First-principles data

At the strained cells' levels (r²SCAN, without spin-orbit coupling) level, Ca7Sn2Bi2 in R-3m (temperature: 900, bands: hse06, carriers: holes, doping: 19) shows a hole deformation potential of 2.3 eV.